Calculated properties

## CaY₂Zn (P4mm)
DFT (r2SCAN) results
number of 4d electrons per yttrium atom in filled states: 2.2
Y 4d-band center vs. EF (occupied states): -0.99 eV
number of 3d electrons per zinc atom in filled states: 10
Zn 3d-band center vs. EF (occupied states): -7.13 eV

## Y₄Hf₃ZrSb₄ (C2/m)
PET-OMat-S (machine-learned potential) results
lowest q = 0 optical phonon frequency ν_opt (minus sign if imaginary): 46.16 cm-1

## orthorhombic Ni₄B₃, (100) face, no spin
DFT (PBEsol) results
E_surf: 2.69 J/m2

## Ba₂PtSe (R-3m), at 300 K
r2SCAN+rVV10 results
frequency at 50% cumulative lattice thermal conductivity: 40 cm-1
frequency at 90% cumulative lattice thermal conductivity: 90 cm-1

## Y2S2BrCl (Pmm2)
r2SCAN+rVV10 results
NN Y–Cl separation: 2.66 Å
NN Y–S separation: 2.71 Å
NN Y–Br separation: 2.81 Å

## ScHf4Co5 (P4/mmm)
DFT (r2SCAN) results
number of 3d electrons per scandium atom in filled states: 1.9
Sc 3d-band center vs. EF (occupied states): -1.87 eV
number of 5d electrons per hafnium atom in filled states: 3.2
Hf 5d-band center vs. EF (occupied states): -2.60 eV
number of 3d electrons per cobalt atom in filled states: 7.8
Co 3d-band center vs. EF (occupied states): -2.34 eV

## a-HfO₂ with a crystalline AuMo metal gate, with 7 interfacial O atoms per nm²
DFT (r2SCAN) results
remark: a learned potential made the glass; this method failed its lab check
Φm,eff: 5.144 eV

## brownmillerite Ca₂MnGaO₅ (Ima2), (010) face, terminated by a half-occupied layer of O, with O beneath
DFT (r2SCAN) results
μ_loc (topmost Mn atoms): 3.02 Bohr magnetons